According to r2SCAN+DMFT at 600 K with a fixed double counting, paramagnetic, Mn4FeSi3 (P-31m) (double counting: fixed, kelvin: 600) has a DMFT gap in the paramagnetic phase of 0.0 eV, a largest long-time local moment (z component, paramagnetic DMFT) of 1.41 μB and a largest instantaneous local magnetic moment along one axis from DMFT of 2.39 μB.